First-principles data

lithium ditellurite (Li₂Te₂O₅) in P2₁/c, no. 14 was studied in r2SCAN, where its r2SCAN gap without the coupling equals 3.60 eV.
Within r2SCAN, EuGeF6 in Fm-3m is found to have a magnetisation of 0.54 T.